MACE-MPA-0 (machine-learned potential) gives In3Al2N2Sb3 (space group R3m) a unit cell volume (hexagonal axes, 30 atoms) of 745.4 Å³. vdW-DF-C09 gives Sn3Ge5 (space group No. 160) a unit cell volume (hexagonal axes) of 673.9 Å³ and a number of formula units Z of 3. r2SCAN+rVV10 predicts that Ce2AmBi3 (space group P-3m1) has a unit cell volume (Z = 1) of 207.7 Å³. AM05 gives CdSc3N (space group Pm-3m) a unit cell volume of 86.58 Å³, a number of atoms in the cell of 5 and a volume per atom of 17.32 Å³. HSE06 gives CuInS2 (space group P3m1) a unit cell volume (4 atoms) of 78.06 Å³ and a volume per atom of 19.51 Å³. PBEsol predicts that bcc Fe (space group No. 229) has a unit cell volume of 21.61 Å³, a number of atoms in the cell of 2 and a volume per atom of 10.81 Å³. r2SCAN gives IrGe2 (space group C2/m) a unit cell volume of 197.0 Å³ and a number of atoms in the cell of 12. r2SCAN gives Ti2RhIn (space group No. 123) a unit cell volume of 68.16 Å³ and a number of atoms in the cell of 4. r2SCAN+rVV10 gives LiPuCl6 (space group P-31m) a unit cell volume (8 atoms) of 214.6 Å³. PBEsol predicts that YLuSi2O7 (space group No. 5) has a unit cell volume of 280.5 Å³, a number of formula units Z of 2 and a volume per atom of 12.75 Å³. r2SCAN gives Ta2NiAu (space group P4mm) a unit cell volume (Z = 1) of 63.60 Å³. rev-vdW-DF2 predicts that Li3Al2 (space group No. 166) has a unit cell volume (hexagonal axes) of 240.5 Å³ and a number of formula units Z of 3. PBE+D3(BJ) predicts that Si4C3Ge (space group No. 115) has a unit cell volume of 98.18 Å³ and a number of formula units Z of 1. CHGNet 0.3.0 (machine-learned potential) predicts that ordered Ga0.75Al0.25P0.25As0.75 (space group No. 156) has a unit cell volume of 182.9 Å³ and a number of atoms in the cell of 8. r2SCAN predicts that CdZn2Te3 (space group No. 156) has a unit cell volume of 368.8 Å³ and a number of atoms in the cell of 12. r2SCAN+rVV10 predicts that SnSe (space group No. 131) has a unit cell volume of 117.2 Å³ and a number of atoms in the cell of 4. r2SCAN+U predicts that pyrochlore Mn2Sb2O7 has a unit cell volume (Z = 8) of 1050 Å³ and a volume per atom of 11.93 Å³. HSE06 gives AgPd (space group No. 156) a unit cell volume (Z = 2) of 64.77 Å³. r2SCAN predicts that BeCu3Se2Te2 (space group C2) has a unit cell volume of 347.9 Å³ and a number of formula units Z of 2. r2SCAN predicts that Sc3O (space group No. 166) has a unit cell volume (hexagonal axes, 24 atoms) of 488.6 Å³ and a volume per atom of 20.36 Å³. MACE-MPA-0 (machine-learned potential) gives Zr4CN3 (space group Pm-3m) a unit cell volume of 99.02 Å³, a number of formula units Z of 1 and a volume per atom of 12.38 Å³. r2SCAN+rVV10 predicts that BiInSe2I (space group R3m) has a unit cell volume (hexagonal axes) of 976.8 Å³, a number of atoms in the cell of 30 and a volume per atom of 32.56 Å³. r2SCAN+rVV10 predicts that Cs2EuBr4 (space group No. 139) has a unit cell volume (Z = 2) of 608.6 Å³. CHGNet 0.3.0 (machine-learned potential) gives ZrTi2MoN4 (space group R3m) a unit cell volume (hexagonal axes, 24 atoms) of 250.1 Å³.